First-principles data

| crystal | space group | theory | result |
|---|---|---|---|
| SnGe6Si | R3m | PET-OMAD-S (machine-learned potential) | volume of the conventional unit cell (hexagonal axes) 572.4 Å³; number of formula units Z 3 |
| orthorhombic GaInN₂ | No. 26 | PBE | cell volume V 110.3 Å³; number of formula units Z 2 |
| HfNbCN | P4/mmm | LDA | volume of the conventional unit cell 44.09 Å³; number of atoms in the cell 4 |
| tetragonal NSU | No. 129 | r2SCAN | cell volume 95.16 Å³; number of atoms in the cell 6 |
| O3-sodium cobalt oxide | No. 166 | PET-MAD-S 1.6+D3(BJ) (machine-learned potential) | cell volume V (hexagonal axes, 12 atoms) 109.9 Å³ |
| In5SbAs4 | I4/mmm | PBEsol | unit cell volume 472.0 Å³; number of formula units Z 2; volume per atom 23.60 Å³ |
| monoclinic MnNi₄ | No. 12 | MEAM (force field) | unit cell volume 112.3 Å³; number of formula units Z 2 |
| AlBSb2 | P-4m2 | r2SCAN | cell volume (8 atoms) 187.7 Å³; volume per atom 23.46 Å³ |
| monoclinic K₂NaNb₂O₉Ta | No. 6 | PBEsol | volume of the conventional unit cell 189.3 Å³; number of formula units Z 1; volume per atom 12.62 Å³ |
| zinc-blende gallium mononitride | No. 216 | rev-vdW-DF2 | unit cell volume 92.66 Å³; number of formula units Z 4; volume per atom 11.58 Å³ |
| monoclinic lithium metatantalate | No. 15 | MACE-MPA-0 (machine-learned potential) | cell volume V 499.6 Å³; number of formula units Z 8 |
| monoclinic Cd₂Li₂O₆Te | No. 12 | r2SCAN | unit cell volume (Z = 2) 278.1 Å³ |
| Sc2C | P-3m1 | PET-OMAD-S (machine-learned potential) | cell volume (Z = 1) 52.65 Å³ |
| CoNiPt2 | P4/mmm | PBEsol | unit cell volume 51.59 Å³; number of atoms in the cell 4; volume per atom 12.90 Å³ |
| monoclinic AuC₄Cs₂N₄Rb | No. 9 | r2SCAN | cell volume (48 atoms) 1174 Å³; volume per atom 24.47 Å³ |
| tetragonal La₂Pt₅Si₂ | No. 123 | PET-OMat-S (machine-learned potential) | unit cell volume 170.0 Å³; number of formula units Z 1 |
| monoclinic I₂Rb | No. 12 | PBEsol | unit cell volume 572.0 Å³; number of formula units Z 4 |
| tetragonal S₂SeZn₃ | No. 119 | r2SCAN | conventional cell volume 247.0 Å³; number of atoms in the cell 12; volume per atom 20.58 Å³ |
| CaS3 | Aea2 | r2SCAN | unit cell volume (Z = 4) 358.7 Å³; volume per atom 22.42 Å³ |
| NbAs | I41md | AM05 | volume of the unit cell (Z = 4) 138.0 Å³ |
| Cl4O3 | P-1 | r²SCAN+D4 | unit-cell volume 297.6 Å³; number of formula units Z 2 |
| monoclinic C₁₇H₁₆N₄ | No. 7 | r²SCAN+rVV10 | volume of the conventional unit cell (74 atoms) 685.2 Å³ |
| monoclinic Fe₂Ni₃ | No. 12 | r2SCAN | cell volume V (Z = 2) 110.8 Å³; volume per atom 11.08 Å³ |
| cubic Ni₃O₄ | No. 227 | r²SCAN+U | unit-cell volume 546.0 Å³; number of formula units Z 8 |